{"formula": "NiP", "sg": "Cmcm", "xc": "SevenNet-l3i5 (machine-learned potential)", "remark": "doubtful: it relaxed to a cell whose proportions differ from the given one's by over 8%", "unit cell volume (Z = 4) [Å³]": 97.40}
{"formula": "Sb2OF4", "sg": "Imm2", "xc": "r²SCAN+D3", "unit-cell volume (Z = 2) [Å³]": 283.4, "volume per atom [Å³]": 20.24}
{"formula": "GaIn4Sb5", "sg": "Imm2", "xc": "DFT-PBEsol", "unit-cell volume [Å³]": 667.4, "number of formula units Z": 2}
{"formula": "InIBr4", "sg": "C2/c", "xc": "r²SCAN+rVV10", "volume of the conventional unit cell [Å³]": 948.0, "number of formula units Z": 4}
{"formula": "YbCmTe3", "sg": "Cmcm", "xc": "r²SCAN+rVV10", "volume of the conventional unit cell (20 atoms) [Å³]": 638.8}
{"formula": "TiTaV2Ge2", "sg": "P4mm", "xc": "DFT (LDA)", "unit cell volume [Å³]": 87.08, "number of formula units Z": 1}
{"formula": "L10 AuCu", "sg": "P4/mmm", "xc": "PET-OMat-S (machine-learned potential)", "unit cell volume [Å³]": 29.77, "number of atoms in the cell": 2}
{"formula": "Cs2KInBr4", "sg": "I4/mmm", "xc": "DFT-PBEsol", "unit cell volume (16 atoms) [Å³]": 659.9}
{"formula": "MgSc2SnN4", "sg": "Pmm2", "xc": "r²SCAN+SOC", "cell volume [Å³]": 106.3, "number of formula units Z": 1}
{"formula": "GdCo2Ge2", "sg": "I4/mmm", "xc": "DFT-HSE06", "remark": "not the ground state; doubtful: the cell isn't fully relaxed", "unit cell volume (10 atoms) [Å³]": 163.2, "volume per atom [Å³]": 16.32}
{"formula": "CaC2-type SrC2", "xc": "DFT-PBEsol", "volume of the unit cell [Å³]": 110.5, "number of formula units Z": 2}
{"formula": "Zn3STe2", "sg": "Cm", "xc": "DFT-PBE", "cell volume V [Å³]": 624.0, "number of formula units Z": 4, "volume per atom [Å³]": 26.00}
{"formula": "Na2VO3", "sg": "Pnma", "xc": "PBE+U", "volume of the unit cell [Å³]": 308.4, "number of atoms in the cell": 24}
{"formula": "NbSi7C8", "sg": "P3m1", "xc": "DFT-PBEsol", "cell volume [Å³]": 172.6, "number of formula units Z": 1}
{"formula": "Fe2CoNi3", "sg": "P2/m", "xc": "DFT-PBEsol", "unit cell volume [Å³]": 64.01, "number of atoms in the cell": 6, "volume per atom [Å³]": 10.67}
{"formula": "MgZnNBr", "sg": "R3m", "xc": "PET-OMat-S+D3(BJ) (machine-learned potential)", "volume of the unit cell (hexagonal axes) [Å³]": 178.1, "number of formula units Z": 3, "volume per atom [Å³]": 14.84}
{"formula": "cubic perovskite PbZrO3", "xc": "SevenNet-0 (machine-learned potential)", "unit-cell volume (5 atoms) [Å³]": 74.55, "volume per atom [Å³]": 14.91}
{"formula": "(H3O)(HF)F", "sg": "P21/c", "xc": "r²SCAN+rVV10", "cell volume V [Å³]": 212.0, "number of atoms in the cell": 28}
{"formula": "CaNiAl", "sg": "Pbcm", "xc": "DFT-r2SCAN", "volume of the conventional unit cell [Å³]": 228.6, "number of atoms in the cell": 12}
{"formula": "β-Si3N4", "xc": "PET-OMAD-S (machine-learned potential)", "volume of the conventional unit cell [Å³]": 146.9, "number of formula units Z": 2}
{"formula": "MgZnIn4S8", "sg": "F-43m", "xc": "DFT-PBE", "volume of the conventional unit cell (56 atoms) [Å³]": 1263, "volume per atom [Å³]": 22.55}
{"formula": "KNaTa2O6", "sg": "Fm-3m", "xc": "r²SCANh", "unit cell volume (40 atoms) [Å³]": 496.4}
{"formula": "Ca5Y7Al16Cr2Si2O48", "sg": "P1", "xc": "r²SCAN+U", "cell volume V (Z = 1) [Å³]": 867.2}
{"formula": "ScAsO3", "sg": "R-3", "xc": "DFT-r2SCAN", "cell volume (hexagonal axes, Z = 6) [Å³]": 458.4, "volume per atom [Å³]": 15.28}
{"formula": "MgCrO2", "sg": "R-3m", "xc": "DFT (LDA)", "remark": "not the ground state", "conventional cell volume (hexagonal axes) [Å³]": 105.3, "number of formula units Z": 3}
{"formula": "KNaCdSe2", "sg": "I-4m2", "xc": "DFT-PBEsol", "cell volume V [Å³]": 274.5, "number of formula units Z": 2}
{"formula": "LaRuIrP2", "sg": "I-4m2", "xc": "DFT-r2SCAN", "unit cell volume [Å³]": 180.3, "number of atoms in the cell": 10}
{"formula": "BaSrHf2O6", "sg": "Cmmm", "xc": "MACE-MPA-0 (machine-learned potential)", "volume of the unit cell [Å³]": 289.8, "number of formula units Z": 2}
{"formula": "GaAlSe3", "sg": "Cc", "xc": "r²SCAN+rVV10", "unit cell volume (Z = 4) [Å³]": 493.0}
{"formula": "KBiFe2O5", "sg": "Pbcn", "xc": "r²SCAN+rVV10", "cell volume V [Å³]": 530.6, "number of formula units Z": 4}
{"formula": "Cd4S3Se", "sg": "Cm", "xc": "DFT-PBE", "conventional cell volume (16 atoms) [Å³]": 432.1, "volume per atom [Å³]": 27.00}
{"formula": "ZrRh3Ga2", "sg": "P-3m1", "xc": "DFT-r2SCAN", "cell volume [Å³]": 178.7, "number of formula units Z": 2}